r²SCAN+U and HSE06 predicts that Mg3Mn2O8 (Cmce) has a frequency of the most intense IR-active phonon of 789 1/cm, an absolute infrared intensity of the most intense band of 1543 km/mol, a ΣI_IR of 9814 km/mol and a highest polar LO phonon frequency of 916 1/cm.
r2SCAN gives SrYCuSe2S (Cmcm) a frequency of the most intense IR-active phonon of 158 1/cm, an absolute infrared intensity of the most intense band of 409 km/mol, a ΣI_IR of 1699 km/mol and a highest polar LO phonon frequency of 304 1/cm.
r2SCAN gives BaSr2O3 (P-3m1) a frequency of the most intense IR-active phonon of 177 1/cm, an absolute infrared intensity of the most intense band of 2577 km/mol, a ΣI_IR of 4039 km/mol and a highest polar LO phonon frequency of 449 1/cm.
r2SCAN predicts that Ge3O4 (P42/mbc) has a frequency of the most intense IR-active phonon of 450 1/cm, an absolute infrared intensity of the most intense band of 2018 km/mol, a ΣI_IR of 6237 km/mol and a highest polar LO phonon frequency of 680 1/cm.